La₃Ir₂B₂N₃ [#139] was studied in r²SCAN, where its a-axis plasma energy equals 3.5 eV and its c-axis plasma frequency equals 2.5 eV.
Within r²SCAN, LaMg₅Ag₂ [#71] is found to have an a-axis plasma energy of 5.6 eV, an ω_p (E ∥ b) of 4.4 eV and a c-axis plasma frequency of 5.2 eV.
V2GeC [P63/mmc] was studied in r²SCAN, where its a-axis plasma energy equals 4.2 eV and its c-axis plasma frequency equals 4.0 eV.
Within r²SCAN, LaAuGe [#186] is found to have a ħω_p of 1.5 eV, a Fermi-surface rms of the electron group velocity of 0.32 ×10⁶ m/s, a Fermi-level density of states g(E_F) summed over spin of 0.20 per eV per atom, an electron-phonon coupling strength of 0.25, an electron-phonon coupling parameter for transport of 0.27 and an energy below which phonons contribute 50% of the transport coupling constant λ_tr of 11 meV.